[rigid-ion Morse (force field)] MgZn5Ge3O12 (space group P1): conventional cell volume (42 atoms) = 557.5 Å³
[HSE06+D3] In4Se3S (space group P1) (remark: doubtful: it relaxed to a cell whose proportions differ from the given one's by over 8%): conventional cell volume = 220.8 Å³, number of formula units Z = 1
[r2SCAN+D3(BJ)-ATM] MgZn3STe3 (space group R3m): conventional cell volume (hexagonal axes) = 643.9 Å³, number of formula units Z = 3
[DFT-LDA] Cd2SnPbGe2P2As2 (space group P1): conventional cell volume = 232.2 Å³, number of formula units Z = 1